DFT results

We ran r2SCAN+rVV10 on W5Cs3S10F3 (P1, No. 1) and found that its volume of the conventional unit cell is 934.9 Å³ and its number of atoms in the cell is 42.
We ran r²SCAN on barium orthothiophosphate (P-3m1, No. 164) and found that its volume of the conventional unit cell is 336.1 Å³ and its number of atoms in the cell is 13.
We ran r2SCAN+U+rVV10 on TiPtSF6 (C2, No. 5) and found that its volume of the conventional unit cell (108 atoms) is 1503 Å³.
When PbMn4Nb (F-43m, No. 216) is calculated with HSE06, the volume of the conventional unit cell is 447.8 Å³ and the number of atoms in the cell is 24.
When Rh2GeAs (Pmc21) is calculated with r2SCAN+rVV10, the volume of the unit cell (8 atoms) is 121.4 Å³.
We ran rVV10 on C2I4O2Pt2 (C2/c, No. 15) and found that its unit cell volume (Z = 4) is 1131 Å³.
When Hg2GeSe4 (I-42m, No. 121) is calculated with r²SCAN, the conventional cell volume (14 atoms) is 402.9 Å³.
We ran MACE-MPA-0 (machine-learned potential) on GaInPAs (P3m1, No. 156) and found that its cell volume is 101.3 Å³ and its number of formula units Z is 1.
We ran PBE on rock-salt HgTe (Fm-3m) and found that its cell volume (Z = 4) is 223.1 Å³.
We ran r²SCAN on TmCsO2 (R-3m, No. 166) and found that its cell volume V (hexagonal axes) is 217.7 Å³, its number of formula units Z is 3 and its volume per atom is 18.14 Å³.
We ran rigid-ion Morse (force field) on Ti3ZrO8 (Cmmm, No. 65) and found that its conventional cell volume is 265.0 Å³ and its number of formula units Z is 2.
We ran r2SCAN+U on W2Mn2Ca3O12 (P1, No. 1) and found that its cell volume (19 atoms) is 225.9 Å³ and its volume per atom is 11.89 Å³.
When ilmenite zinc metastannate is calculated with rigid-ion Morse (force field), the unit cell volume (hexagonal axes, Z = 6) is 336.6 Å³.
We ran MACE-MPA-0 (machine-learned potential) on ThCoGa4 (Cmcm) and found that its conventional cell volume is 428.7 Å³, its number of formula units Z is 4 and its volume per atom is 17.86 Å³.
We ran HSE06+D3 on A15 Cr3Ga (Pm-3n) and found that its volume of the conventional unit cell is 117.0 Å³, its number of atoms in the cell is 8 and its volume per atom is 14.62 Å³.
When GaZnTiHf (I-4m2, No. 119) is calculated with PET-OMAD-S (machine-learned potential), the unit-cell volume is 130.4 Å³, the number of formula units Z is 2 and the volume per atom is 16.30 Å³.